Calculated properties

Formula, Space group, Case, Theory, Remark, Result
Cd3Zn5S5Se3, P3m1, -, r²SCAN, -, lowest optical phonon at the zone centre (negative if imaginary) 23.45 cm⁻¹; mean electronic relative permittivity 5.828; long-wavelength refractive index (mean over directions) 2.414
CdSiN2, "I-42d, No. 122", -1.2% biaxial strain in the (001) plane, SOGGA, -, lowest optical phonon at the zone centre (negative if imaginary) 125.7 cm⁻¹; mean electronic relative permittivity 5.806; long-wavelength refractive index (mean over directions) 2.410; birefringence (extraordinary less ordinary index) -0.067
Co2Ca2BSi, "Immm, No. 71", -2% biaxial strain in the (100) plane, GGA-PBEsol, -, lowest optical phonon at the zone centre (negative if imaginary) 100.2 cm⁻¹
Ta4AlGa, I422, -, GGA-PBEsol, -, lowest optical phonon at the zone centre (negative if imaginary) 90.49 cm⁻¹; resistivity from phonons at 300 K (in the basal plane) 54.35 μΩ cm; resistivity from phonons at 300 K (along c) 35.62 μΩ cm; electron-phonon coupling constant λ 0.577; electrons' mean free path at 300 K 3.357 nm
Zr3N2, R-3m, -1.2% uniaxial strain along [1-100], GGA-PBEsol, -, lowest optical phonon at the zone centre (negative if imaginary) 108.9 cm⁻¹
CdBe3Se2Te2, "R3m, No. 160", -, PET-MAD-S 1.6 (machine-learned potential), -, lowest optical phonon at the zone centre (negative if imaginary) 40.16 cm⁻¹
InMg2, "Pmmn, No. 59", -, GGA-PBEsol, -, lowest optical phonon at the zone centre (negative if imaginary) 47.11 cm⁻¹; electron-phonon coupling constant λ 0.375; electrons' mean free path at 300 K 14.44 nm
AgAuLu, "I4mm, No. 107", -, HSE, -, lowest optical phonon at the zone centre (negative if imaginary) 95.30 cm⁻¹
WZr2S3Se3, P3m1, -, GFN1-xTB (tight binding), doubtful: it relaxed to a cell whose proportions differ from the given one's by over 8%, lowest optical phonon at the zone centre (negative if imaginary) -55.73 cm⁻¹
GaIn2N3, "P-3m1, No. 164", -, GGA-PBEsol, -, lowest optical phonon at the zone centre (negative if imaginary) 105.5 cm⁻¹; mean lattice thermal conductivity at 300 K 3.735 W/(m K); lattice thermal conductivity across the c axis at 300 K 3.667 W/(m K); lattice thermal conductivity along the c axis at 300 K 3.870 W/(m K); mean lattice thermal conductivity at 300 K with a single isotope of each element 3.738 W/(m K)
InAs, Pa-3, -, GAM, -, lowest optical phonon at the zone centre (negative if imaginary) 45.90 cm⁻¹
Bi2RbCsS4, "C2, No. 5", +1.2% shear strain between [100] and [010], r²SCAN, -, lowest optical phonon at the zone centre (negative if imaginary) 31.26 cm⁻¹
SnAg5, "P-62m, No. 189", -1% biaxial strain in the (0001) plane, r²SCAN, -, lowest optical phonon at the zone centre (negative if imaginary) 59.13 cm⁻¹
SrMgAu2Zn2, P-3m1, -, HSE, -, lowest optical phonon at the zone centre (negative if imaginary) 52.21 cm⁻¹
AuLaAs, "I41md, No. 109", -, r²SCAN, -, lowest optical phonon at the zone centre (negative if imaginary) -34.41 cm⁻¹
PtCoO2, R-3m, -, CHGNet 0.3.0 (machine-learned potential), -, lowest optical phonon at the zone centre (negative if imaginary) 80.76 cm⁻¹